Crystal	Symmetry	Method	M$_{tot}$ [μB per formula unit]
AuCoO$_{2}$	R-3m, rhombohedral	r2SCAN+rVV10	0.00